SrMgIrZn2 [P4/mmm]; r2SCAN; ε1 at 633 nm 5.0; dielectric loss factor ε″ at 633 nm wavelength 6.4
RbNaIrCl6 [P312]; HSE06; maximum absolute local magnetic moment on Ir (atomic-sphere integration) 0.61 μ_B